When iron(II) molybdate (P2/c) (start: r²SCAN+U) is calculated with G0W0@r²SCAN+U, the conduction band edge spin splitting (G0W0 on r2SCAN+U) is 0.00 eV and the valence band edge spin splitting (G0W0 on r2SCAN+U) is 0.00 eV.